According to LDA, Au1 Bi3 O6 (P2/m, #10) (remark: doubtful: it includes the strain energy of another functional's geometry) has a formation enthalpy of -1.19 eV atom⁻¹.